r2SCAN run on CaAs2O6 in Pnma, orthorhombic finished: bulk modulus = 178 GPa
r2SCAN run on Ca3Cu4Si4 in Immm, orthorhombic finished: bulk modulus = 86 GPa
r²SCAN+rVV10 run on CuH10C10P2O2I in C2 finished: bulk modulus = 12 GPa
r2SCAN run on Fe5Rh in C2/m, monoclinic finished: bulk modulus = 192 GPa